Simulation summary

Task: estimate the HSE06 result for Li3Ga3N4 (I-42m).
Answer: unit cell volume (20 atoms) 198.4 Å³

Task: estimate the vdW-DF3-opt2 result for BeMg3Se2Te2 (Pmm2).
Answer: unit cell volume 217.2 Å³ and number of formula units Z 1

Task: estimate the PBE result for NaCl-type SnSe.
Answer: unit cell volume 221.2 Å³ and number of formula units Z 4

Task: estimate the EAM (force field) result for FePtCu2 (P4mm).
Answer: unit cell volume 48.82 Å³, number of atoms in the cell 4 and volume per atom 12.21 Å³